## wurtzite BN
r2SCAN+rVV10 results
net magnetic moment: 0.00 μB per atom

## ZrMo2N [P4/nmm]
PET-OMAD-S (machine-learned potential) results
formation energy: -0.95 eV per atom

## Co5Al6 [Immm]
DFT-r2SCAN results
net magnetic moment: 0.00 μB per atom

## Hg2NpO4 [P-1]
r2SCAN+rVV10 results
volume: 16.5 Å³ per atom

## CaGeN [P4/nmm]
SCAN results
density of states within about 0.2 eV of the Fermi level: 0.163 states/eV per atom

## LiSr3MoO6 [C2/c]
DFT-r2SCAN results
density: 5.05 g/cm³
energy above competing phases: -6 meV/atom
cohesive energy: 5.43 eV/atom

## Cu3Ga [Pm-3m]
DFT-r2SCAN results
colour CIELAB (L*): 85
colour CIELAB (a*): -4
colour CIELAB (b*): 2
colour CIELAB (C*): 4

## Rb2ReF6 [P-3m1]
DFT-r2SCAN results
mean spins with what they induce (Re): 3 μB